Computed values

wurtzite GaN (P63mc) by PBE → unit cell volume 46.99 Å³, number of formula units Z 2, volume per atom 11.75 Å³